First-principles data

compound  symmetry  system  method  electronic specific heat coefficient [mJ/(mol K²)]
PdPtGe  F-43m  -  PBEsol+DMFT  3.402
Ni6In2SnSb  P-6m2, No. 187  -  PBEsol+DMFT  18.48
Ti2V2CN3  Cmmm  +3.6% uniaxial strain along [001], other dimensions held  PBEsol+DMFT  13.664
V2MoRuN2  C2, No. 5  -  PBEsol+DMFT  6.888
MnP-type PdSi  Pnma  -2.4% biaxial strain in the (100) plane  PBEsol+DMFT  1.058
V2Co4PtGeSi4  I4mm  at 10 GPa  PBEsol+DMFT  47.51
Ni5SiAs  P4/mmm, No. 123  -1% uniaxial strain along [001]  PBEsol+DMFT  13.524
Mo3Rh2Ni  P-6m2, No. 187  -  PBEsol+DMFT  18.570
Re2CoGa  F-43m, No. 216  on the lattice of Mn2CoGa  PBEsol+DMFT  24.068
Ti3GaN  Cmcm, No. 63  -  PBEsol+DMFT  8.500
WMoCo8Al2  P3m1  -  PBEsol+DMFT  57.67
CoCuAl2  Cmme, No. 67  -  PBEsol+DMFT  1.236
ScNi4Li  F-43m, No. 216  -  PBEsol+DMFT  20.802
VSe2  P-3m1, No. 164  -  PBEsol+DMFT  9.561
MoB3  R-3m, No. 166  -  PBEsol+DMFT  1.180
PtNiSn2  P4mm  -  PBEsol+DMFT  3.844
NbMoN2  P-6m2, No. 187  -  PBEsol+DMFT  5.408
Ba2Cu3O5  Cmmm, No. 65  -  PBEsol+DMFT  11.42
WIrCo2  Cmcm, No. 63  +1.6% biaxial strain in the (010) plane, other dimensions held  PBEsol+DMFT  15.276
MoSe3  Cmcm, No. 63  -  PBEsol+DMFT  5.780
Zr6NiGe2  P-62m, No. 189  -  PBEsol+DMFT  22.671
HfNb4CN4  R3m, No. 160  -  PBEsol+DMFT  9.75
FeCo2  P21/m  -  PBEsol+DMFT  26.442
TiIrCuIn  F-43m, No. 216  +0.8% biaxial strain in the (111) plane  PBEsol+DMFT  8.672